We ran r2SCAN meta-GGA on Ba5Rh2Ag (I4/mcm) and found that its atomic volume is 35.4 Å^3/atom.

We ran r2SCAN meta-GGA on SbO2F (Cc) and found that its phonon cut-off frequency ν_max is 918 1/cm, its highest LO phonon frequency at Γ is 918 1/cm, its average phonon frequency is 370 1/cm, its Debye temp. (from avg. phonon frequency) is 709 K, its largest phonon band gap is 239 1/cm and its zero-point vibrational energy (ZPVE) is 68.7 meV/atom.